Computed values

| Compound | Symmetry | Method | Unit cell volume [Å³] | Number of formula units Z |
|---|---|---|---|---|
| Cu4In | P-6m2 | PET-OMat-S (machine-learned potential) | 143.9 | 2 |
| AlB2-type titanium diboride | - | DFT-PBE | 25.65 | 1 |